Computed values

Task: estimate the rev-vdW-DF2 result for bismuthinite (Bi2S3) in Pnma.
Answer: computed min. direct gap 1.354 eV
Measurements on Bi2S3 (Pnma) find a smallest direct gap of 1.7 eV (electrodeposited film).

Q: What does HSE give for Ca2PF in Pmmn?
A: The computed energy band gap is 1.94 eV.